Calculations on AsCl3I3Sb (space group P3) with MACE-MPA-0+D3(BJ) (machine-learned potential) yield a cell volume of 288.1 Å³ and a number of atoms in the cell of 8.
With PET-OMat-S (machine-learned potential), we obtain for BiInSe2 (space group R-3m) a cell volume (hexagonal axes) of 354.2 Å³ and a number of atoms in the cell of 12.
With r2SCAN, we obtain for GaMoSi2 (space group P4_2/mnm) a cell volume (Z = 4) of 281.0 Å³ and a volume per atom of 17.56 Å³.
Calculations on claudetite (arsenic trioxide) with PBEsol yield a cell volume (Z = 4) of 314.2 Å³ and a volume per atom of 15.71 Å³.